Computed values

compound	space group	method	result	observed
AlCuNi	Imma, No. 74	PBEsol+DMFT	Sommerfeld coefficient γ 4.818 mJ/(mol K²)	-
TiPtAu	I4mm	PBEsol+DMFT	Sommerfeld coefficient γ 3.687 mJ/(mol K²)	-
rocksalt titanium carbide (TiC)	-	PBEsol+DMFT at 600 K with a fixed double counting	magnetic-ion share of the DMFT DOS at the gap edge where that share is smaller (0 if gapless or if a wide band sets the gap) 0.00 %; electronic heat capacity coefficient by DMFT 0.668 mJ/(mol K²)	Sommerfeld coefficient = 0.51 mJ/(mol K²) (B1 (NaCl type))
Ni₂ScCaAs₂	P6₃/mmc, No. 194	r2SCAN	E_hull 22 meV atom⁻¹; cohesive energy 4.50 eV per atom; N(EF) 0.39 per eV per atom; unenhanced Sommerfeld coefficient γ 5.46 mJ/(mol K²); mass per unit volume 5.70 g/cc	-
Rh₅TiSc₄	P4/mmm, No. 123	r2SCAN	E_hull 13 meV atom⁻¹; cohesive energy 5.81 eV per atom; N(EF) 0.55 per eV per atom; unenhanced Sommerfeld coefficient γ 12.9 mJ/(mol K²); mass per unit volume 7.61 g/cc	-
PtRhMoW	Pmmm, No. 47	r2SCAN	E_hull 41 meV atom⁻¹; cohesive energy 6.41 eV per atom; N(EF) 0.62 per eV per atom; unenhanced Sommerfeld coefficient γ 5.84 mJ/(mol K²); mass per unit volume 16.14 g/cc; ΔHf (incl. SOC) -0.226 eV per atom	-
Rh₄LaAs₃	P4/mmm, No. 123	r2SCAN	E_hull 49 meV atom⁻¹; cohesive energy 5.10 eV per atom; N(EF) 0.46 per eV per atom; unenhanced Sommerfeld coefficient γ 8.72 mJ/(mol K²); mass per unit volume 9.02 g/cc	-
AgBa₂Sb₂	C2/m, No. 12	r2SCAN+rVV10	E_hull 51 meV atom⁻¹; cohesive energy 3.64 eV per atom; N(EF) 0.013 per eV per atom; unenhanced Sommerfeld coefficient γ 0.15 mJ/(mol K²); mass per unit volume 6.01 g/cc; ΔHf (incl. SOC) -0.995 eV per atom	-